Simulation summary

According to r2SCAN, RuMo3CN (Imm2) (-1% [100] uniaxial strain) has a volume of 12.0 Å³/atom.
At the PBEsol + SOC level, ZrPtCu4 (F-43m) shows an electron phonon coupling lambda of 0.14, a three lowest branches share of lambda of 22 %, a superconducting temperature of 0.00 K, a superconducting temperature anisotropic of 0.00 K, a Sommerfeld coefficient with phonon enhancement of 3.7 mJ/(K² mol of formula units) and a states of both spins at Fermi level of 0.23 per eV per atom.
According to mTASK, the strontium lanthanum oxide SrLa2O4 (C2/m) has a hole mass (harmonic mean over directions) of 2.507 m_e.
At the r²SCAN with HSE06 band edges level, S incorporated on the O sublattice (S_O) in TeSeO4 (Cc) (on the 4a site, fractional coordinates 0.5, 0.25, 0.82) (remark: further charges may be stable) shows a transition level above valence band (+4/+2) of 0.86 eV, a transition level below conduction band (+4/+2) of 3.33 eV, a transition level above valence band (+2/0) of 1.16 eV, a transition level below conduction band (+2/0) of 3.03 eV, a transition level above valence band (0/-2) of 2.74 eV and a transition level below conduction band (0/-2) of 1.45 eV.
According to r2SCAN, CaLaMg2 intermetallic (P4/mmm) has a unscreened plasma energy of free electrons of 2.38 eV, a least unscreened plasma energy over polarisations of 2.00 eV, a lowest plasmon of 10.15 eV, a plasmonic quality −ε1/ε2 at 633 nm of 0.43, a sunlight absorbed by an opaque piece of 37 % and a daylight through a 10 nm film of 34 %.
According to r²SCAN+rVV10, the cesium bismuth zinc telluride CsBiZnTe3 (Cmcm) (300 K) has a median speed (heat carriers along the best direction) of 1.1 km/s and a median lifetime (heat carriers along the best direction) of 9.0 ps.
According to r²SCAN+U, the cesium thallium plutonium chloride CsTlPu2Cl8 (P2/m) has an energy above hull of 74 meV/atom and a density of 4.25 g/cm³.
At the HSE06 level, Au8Zn2Ga intermetallic (C2/m) shows a density of states within about 0.4 eV of the Fermi level of 0.241 states/eV per atom.
According to r²SCAN+rVV10, NbFr2IBr5 (I4mm) has a mean Bader charge (Fr) of 0.86 e, a mean Bader charge (Nb) of 1.93 e, a mean Bader charge (I) of -0.55 e and a mean Bader charge (Br) of -0.62 e.
At the r²SCAN with HSE06 band edges level, Cl incorporated on the S sublattice (Cl_S) in Ca2P2S6 (P21/c) (4e site, x = 0.08, y = 0.19, z = 0.93, in the growth limit that most favours the defect) (remark: further charges may be stable) shows a formation energy with Fermi level in mid gap of 1.42 eV.
At the r2SCAN level, Mg5GaSn (P4/mmm) shows a states at the Fermi level of 0.26 per eV per atom.
According to r2SCAN, NaHSO4·H2O (Cc) has a field gradient Vzz (Na) of -1.00 ×10²¹ V/m², a field gradient's asymmetry (Na) of 0.42, a quadrupole coupling size (Na) of 2.52 MHz, a highest NQR line (Na) of 1.30 MHz, a field gradient Vzz (S) of 5.64 ×10²¹ V/m² and a field gradient's asymmetry (S) of 0.12.
At the r²SCAN with HSE06's shift level, melt-quenched amorphous Si0.71B0.29O1.86 (remark: a learned potential made the glass) shows a calculated Tauc gap of 8.21 eV and a refractive index at 633 nm of 1.457.
According to TASK, a 2D slab of Bi2Se2Te (R3m) (2-layer) (remark: doubtful) has a surface ionization energy of 4.97 eV.
According to r2SCAN, La6CoGa3 intermetallic (P21/c) has a mean Bader charge (La) of 1.01 e, a mean Bader charge (Co) of -1.54 e and a mean Bader charge (Ga) of -1.50 e.
At the r2SCAN level, Mg5TiIn2 intermetallic (Amm2) shows a plasma frequency of 2.88 eV, a rms Fermi velocity of 4.33 ×10⁵ m/s, a resistivity times mean free path of 27.8 ×10⁻¹⁶ Ω m², a lowest plasma frequency of 2.71 eV, a highest plasma frequency of 3.05 eV and a resistivity times mean free path along best axis of 24.7 ×10⁻¹⁶ Ω m².
According to PBEsol, CsVCl6 (R-3) has a lowest optical phonon at the zone centre (negative if imaginary) of 44.82 cm⁻¹.
According to MS0, InHg2AgTe2Se2 (Fmm2) has a volume of 31.2 Å³/atom.
According to r2SCAN, the titanium tin nitride Ti2SnN (Pmmn) has a calculated band gap of 0.00 eV.
According to r²SCAN+rVV10, the tetragonal NbAs (101)/SiC (110) [F-43m] interface has a shortest distance across of 1.98 Å and an interface dipole of -0.54 eV.
According to r2SCAN, the thallium strontium niobium oxide TlSr2Nb3O10 (P4/mmm) has a hole mass (in the ab plane) of 2.1 m_e and a hole mass (along c) of 2.7 m_e.
At the r2SCAN level, a (11-20) slab of thallium molybdenum selenide TlMo3Se3 (P63/m) (terminated by Se (out of MoSe), with Se, Mo (out of MoSe) and Se beneath) shows a tensile surface stress averaged over directions of 0.1 N/m.
According to r2SCAN, Nb14MoRh intermetallic (P4/mmm) has a plasma frequency of 6.67 eV, a rms Fermi velocity of 5.66 ×10⁵ m/s, a resistivity times mean free path of 6.70 ×10⁻¹⁶ Ω m², a lowest plasma frequency of 6.61 eV, a highest plasma frequency of 6.70 eV and a resistivity times mean free path along best axis of 6.63 ×10⁻¹⁶ Ω m².
According to r²SCAN+U, the zinc nickel platinum oxide ZnNiPt2O6 (Cmmm) has a shear modulus of 72.6 GPa, a Young's modulus of 197 GPa, a Poisson ratio of 0.36, a density of 9.55 g/cm³, a hydrostatic bulk modulus of 226 GPa and a universal anisotropy index of 2.5.